rev-vdW-DF2 run on ScGe2SbTe5 (space group P3m1) finished: conventional cell volume = 262.4 Å³, number of atoms in the cell = 9
GGA-PBE run on zirconium silicon telluride (ZrSiTe) (space group P4/nmm) finished: unit cell volume (6 atoms) = 137.5 Å³, volume per atom = 22.91 Å³